K1 Ni1 O9 V3 [P-6c2]
functional: PBEsol
unit-cell volume (28 atoms): 429.0 Å³
volume per atom: 15.32 Å³